Computed values

Crystal, Symmetry, Theory, Result
Cs2SnSe3, Cmcm, AM05, unit cell volume (Z = 4) 936.1 Å³
Ca3NbCAs2, P-6m2, DFT (PBEsol), unit-cell volume (Z = 1) 156.5 Å³